{"formula": "PrRu2P2", "sg": "I4/mmm, no. 139", "xc": "r2SCAN", "298 K rms displacement ⟨u_c²⟩^(1/2) of praseodymium atoms [Å]": 0.086, "√⟨u_⊥c²⟩ of Pr at 298 K [Å]": 0.089, "298 K rms displacement ⟨u_c²⟩^(1/2) of ruthenium atoms [Å]": 0.120, "√⟨u_⊥c²⟩ of Ru at 298 K [Å]": 0.054, "298 K rms displacement ⟨u_c²⟩^(1/2) of phosphorus atoms [Å]": 0.099, "√⟨u_⊥c²⟩ of P at 298 K [Å]": 0.078}
{"formula": "LiTlS", "sg": "P4/nmm, no. 129", "case": "S interstitial, growth conditions most conducive to defect formation", "xc": "r2SCAN+rVV10 with HSE06 band edges", "remark": "further charges may be stable", "defect formation energy at the valence band maximum (q = 0) [eV]": 0.78, "defect formation energy at the valence band maximum (q = -1) [eV]": 2.46, "defect formation energy at the valence band maximum (q = -2) [eV]": 3.69}
{"formula": "MgPH", "sg": "P2_1/m, no. 11", "xc": "HSE06", "magnetic moment [μB per atom]": 0.0}
{"formula": "Sr2InF7", "sg": "P2_1/c, no. 14", "xc": "r2SCAN", "stiffness coefficient c44 [GPa]": 37.7, "stiffness coefficient c55 [GPa]": 43.2, "stiffness coefficient c66 [GPa]": 41.8, "stiffness coefficient c15 [GPa]": -1.2, "stiffness coefficient c25 [GPa]": -1.5, "stiffness coefficient c35 [GPa]": 2.1}
{"formula": "Li2BaZn2Si2", "sg": "R-3m, no. 166", "xc": "r2SCAN", "calculated band gap [eV]": 0.0}
{"formula": "MgHgSi2As4", "sg": "I-4, no. 82", "xc": "r2SCAN", "mean α_L (1000 K) [10⁻⁶/K]": 7.0, "mean α_L (1300 K) [10⁻⁶/K]": 7.0}
{"formula": "FeSeS", "sg": "Pmn2_1, no. 31", "case": "+1.5% shear, axes [010] and [001]", "xc": "r2SCAN", "lowest zone-centre optic mode frequency (negative when imaginary) [cm-1]": 165.0, "mean phonon thermal conductivity κ_ph at a temperature of 300 K [W m-1 K-1]": 25.05, "isotropic average of the lattice thermal conductivity tensor at 300 K in the absence of isotopic disorder [W m-1 K-1]": 27.75}
{"formula": "Au2SbSe", "sg": "R-3m, no. 166", "xc": "r2SCAN", "bare conduction-electron plasma energy E_p [eV]": 6.96, "minimum principal-axis bare plasma energy ħω_p,min [eV]": 6.54, "lowest plasmon frequency [eV]": 7.76, "Q_LSP (−ε′/ε″) at 633 nm": 0.61, "solar absorptance at zero transmittance [%]": 26, "luminous transmittance of a 10 nm thick film [%]": 19}
{"formula": "Y2Pd2In", "sg": "P4/mbm", "xc": "r2SCAN", "r.m.s. velocity on the Fermi surface [10⁵ m/s]": 4.52}
{"formula": "BaCu2Te2", "sg": "Pnma", "xc": "r2SCAN", "Tr(ε_∞)/3": 10.50, "⟨ε_static⟩": 16.1, "mean polar phonon frequency [meV]": 16, "average phonon energy [meV]": 13}
{"formula": "Sc2CoNiZn2", "sg": "Pmma", "case": "1 + 1 superlattice", "xc": "MACE-MPA-0 (machine-learned potential)", "Voigt–Reuss–Hill shear modulus [GPa]": 37.46, "Young's modulus (Voigt–Reuss–Hill average) [GPa]": 100.4, "ν (Hill average)": 0.340, "longitudinal wave speed c_L in a polycrystal [km s⁻¹]": 4.982, "polycrystalline transverse sound velocity [km s⁻¹]": 2.453, "Θ_D (elastic) [K]": 332.2}
{"formula": "silver(II) triflate (AgC2S2O6F6)", "sg": "P-1, no. 2", "case": "(001) slab, 2 F termination above F", "xc": "r2SCAN+rVV10", "μ_loc (topmost Ag atoms) [μ_B]": 0.48}
{"formula": "ZnPtSn", "sg": "F-43m", "xc": "WC", "density of states within about 0.2 eV of the Fermi energy [states/eV per atom]": 0.383, "avg. Fermi velocity v_F [10⁵ m/s]": 10.84}
{"formula": "Zr2AuGa2", "sg": "P4/mbm, no. 127", "xc": "r2SCAN", "number of electrons in occupied 4p states per Ga atom": 2.5, "occupied Ga 4p band centre relative to E_F [eV]": -3.25}
{"formula": "ZnIrF6", "sg": "R-3, no. 148", "case": "(0001) slab, half a layer of Zn termination above 3 F, from the bulk band edges", "xc": "r2SCAN", "VBM depth below vacuum [eV]": 7.9}
{"formula": "Mg14InSn", "sg": "P4/mmm", "xc": "r2SCAN", "number of electrons in occupied 5s states per In atom": 1.7, "occupied In 5s band centre relative to E_F [eV]": -5.71, "number of electrons in occupied 5p states per In atom": 3.7, "occupied In 5p band centre relative to E_F [eV]": -2.52, "number of electrons in occupied 5s states per Sn atom": 1.8, "occupied Sn 5s band centre relative to E_F [eV]": -7.48}